First-principles data

Within PBEsol, ZnCN2 (space group R-3m) is found to have an arithmetic mean of the Voigt and Reuss shear moduli of 32.37 GPa, a modulus of elasticity (Hill average) of 89.31 GPa, an elastic stiffness constant C$_{11}$ of 157.7 GPa, an elastic stiffness constant C$_{12}$ of 70.81 GPa, an elastic stiffness constant C$_{13}$ of 86.79 GPa and an elastic stiffness constant C$_{33}$ of 414.6 GPa.
Within GFN1-xTB (tight binding), ordered Zr$_{0.25}$Ti$_{0.75}$Se$_2$ (space group Cm, No. 8) is found to have an arithmetic mean of the Voigt and Reuss shear moduli of 20.66 GPa, a modulus of elasticity (Hill average) of 55.66 GPa, a highest Γ-point phonon frequency of the simulation cell of 248.9 1/cm, a Poisson's ratio (Voigt–Reuss–Hill average) of 0.347, a longitudinal sound speed in the polycrystalline material of 3.812 km s⁻¹ and a polycrystalline transverse sound velocity of 1.846 km s⁻¹.